Computed values

Crystal; Symmetry; Case; Method; Remark; Result
tin tantalum oxide SnTa2O6; C2/m, #12; -; r2SCAN; -; "elastic constant C11 156 GPa; elastic constant C12 84.9 GPa; elastic constant C13 72.8 GPa; elastic constant C22 266 GPa; elastic constant C23 51.3 GPa; elastic constant C33 124 GPa"
barium gallium aluminum selenide BaGaAlSe4; P4/nbm, #125; (001) in-plane biaxial strain of +0.75%; HSE06; -; softest optical mode frequency at q = 0 (negative if unstable) 35.93 cm-1
Gd3WO6(BO3); P63; -; r2SCAN shifted to the HSE06 gap; -; "refractive index perpendicular to the c axis at 589 nm 2.07; index of refraction for c-polarized light (589 nm) 2.11"
Zr-Co-Zn compound Zr4CoZn; P4/mcc, #124; -; r2SCAN; -; "d ln M/d ln V 1.51; K 105 GPa"
Co2VSn; Fm-3m; -; r2SCAN; -; enthalpy of formation -0.08 eV atom⁻¹
Ba-Rh-Zn compound BaRhZn2; R-3m, #166; -; r2SCAN; -; enthalpy of formation -0.38 eV atom⁻¹
Na2Ni2NpSe4; P-1; -; r2SCAN shifted to the HSE06 gap; -; "calculated absorption edge offset above Eg 0.24 eV; photon energy hν at the 10 per micron onset of direct absorption 1.77 eV; optical absorption coefficient for vertical transitions at a wavelength of 589 nm 33 per μm; ideal PCE at 0.5 μm absorber thickness (direct transitions only) 25.3 %"
Pt-Cu-Au compound Pt2Cu5Au2; C2/m, #12; -; r2SCAN; -; density of states at the Fermi level with spin-orbit coupling 0.39 per eV per atom
Rb-Au compound RbAu5; P6/mmm, #191; -; r2SCAN; -; "reflectivity for light of wavelength 450 nm 47 %; reflectivity for light of wavelength 550 nm 55 %; reflectivity for light of wavelength 633 nm 47 %; reflectivity for light of wavelength 650 nm 45 %"
calcium tantalum platinum silicide Ca2TaPt3Si4; P-4m2, #115; -; r2SCAN; -; "n(Ta 5d) per atom summed over filled states 4.2; EF-referenced center of mass of the occupied Ta 5d partial DOS -2.39 eV; n(Pt 5d) per atom summed over filled states 9.0; EF-referenced center of mass of the occupied Pt 5d partial DOS -4.38 eV; n(Si 3p) per atom summed over filled states 3.1; EF-referenced center of mass of the occupied Si 3p partial DOS -3.69 eV"
C11H7AuIN; P-1, #2; -; r2SCAN+rVV10; -; "mean Bader atomic volume of nitrogen 16.6 Å^3; mean Bader atomic volume of hydrogen 6.8 Å^3; mean Bader atomic volume of gold 30.2 Å^3; mean Bader atomic volume of carbon 10.9 Å^3; mean Bader atomic volume of iodine 48.4 Å^3"
BaPb2Te2Se; Immm, #71; in the unit cell of SrPb2Te2Se; PET-OMat-S (machine-learned potential); -; "VRH shear modulus G 19.29 GPa; aggregate Young's modulus Y (VRH) 50.75 GPa; VRH Poisson's ratio 0.316; longitudinal sound velocity vl (polycrystalline) 3.168 km/s; polycrystalline transverse sound velocity 1.644 km/s; elastic Debye temperature θD 168.5 K"
ilmenite-type TiSnO3; R-3; -; HSE06+D3; -; magnetic moment 0.00 Bohr magnetons per atom
Sc7NBr12; R-3, #148; -; r2SCAN+rVV10; -; "G-modulus 23.7 GPa; Young's modulus (Y) 57.0 GPa; Poisson ratio 0.20; theoretical density 4.40 g/cm3; K 32.0 GPa; universal anisotropy factor AU 0.01"
chromium pentafluoride; P21, #4; -; r2SCAN+U+rVV10; -; CBM effective mass 23.00 mₑ
interstitial H at the TiN(001)/In0.5Ga0.5As(001) interface; -; at a coverage of 1.44 × 10¹⁴ atoms cm⁻²; HSE06; "the contact is strongly strained; an idealized interface; the same calculation in r2SCAN failed its lab check on Si and Ge"; "E(solute at interface) − E(solute in bulk In0.5Ga0.5As) -1.77 eV; E(solute at interface) − E(solute in bulk TiN) -2.45 eV; energy change on moving the impurity from the interior of In0.5Ga0.5As to the interior of TiN 0.68 eV"
NpPuO6Br2; C2/m, #12; -; r2SCAN+U; -; "electric field gradient Vzz at Br 57.2 ×10²¹ V/m²; ηQ(Br) 0.46; absolute value of eQV_zz/h at the bromine nucleus 427 MHz; highest nuclear quadrupole resonance frequency of bromine 221 MHz"
zinc zirconium oxide Zn3Zr2O7; Cmc21, #36; -; an optimally tuned hybrid (PBE-based, with a spin-orbit correction); -; calculated difference between the minimum direct gap and the fundamental gap with the optimally tuned hybrid functional 0.00 eV
gallium aluminum phosphide GaAl3P4; P-43m, #215; V_Ga defect, growth conditions most conducive to defect formation; r2SCAN with HSE06 band edges; further charges may be stable; "formation energy E_f of the defect with charge +3 for a Fermi level at the top of the valence band 1.43 eV; formation energy E_f of the defect with charge +2 for a Fermi level at the top of the valence band 2.18 eV; formation energy E_f of the defect with charge +1 for a Fermi level at the top of the valence band 2.78 eV; formation energy E_f of the defect with charge 0 for a Fermi level at the top of the valence band 3.93 eV; formation energy E_f of the defect with charge -1 for a Fermi level at the top of the valence band 4.79 eV; formation energy E_f of the defect with charge -2 for a Fermi level at the top of the valence band 6.14 eV"
Fr2In(IO3)6; R-3; -; HSE06; -; calculated band gap in one spin channel 4.96 eV
La2NI3; C2/m, #12; -; r2SCAN; -; non-SOC r2SCAN band gap 1.80 eV
magnesium nickel oxide Mg5NiO6; C2/m, #12; (111) facet, top layer Mg2O2, then MgNiO2, from the bulk band edges; HSE06; -; surface electron affinity 0.18 eV
Ba-Pd-Sn compound BaPd2Sn; Pmmn, #59; -; r2SCAN; metallic, and in good metals electrons carry most of the heat; "K/μ 2.98; longitudinal sound velocity vL 3.20 km/s; shear wave velocity 1.54 km/s; vm 1.73 km/s; characteristic Debye temperature Θ 174 K; minimum lattice contribution to the thermal conductivity 0.40 W m-1 K-1"
α-bismuth tetratitanate; -; Bi_Ti defect, frac. coords [0.15, 0.26, 0.02], Wyckoff symbol 8f; HSE06; -; "transition level ε(+/−) measured from the VBM 1.91 eV; transition level ε(+/−) measured down from the CBM 1.68 eV"